Simulation summary

YPt3B (yttrium platinum boride) (P4mm) / DFT (r2SCAN) / cell volume V: 79.05 Å³ / number of formula units Z: 1